crystal & space group & functional & refractive index at long wavelengths & electronic permittivity & refractive index at 589 nm & birefringence at long wavelengths & birefringence at 589 nm & Abbe number \\
\hline
Mg$_{2}$CdBr$_{6}$·12H$_{2}$O & R$\bar{3}$ & r²SCAN+rVV10 shifted to the HSE06 gap & 1.65 & 2.71 & 1.67 & 0.015 & 0.016 & 37 \\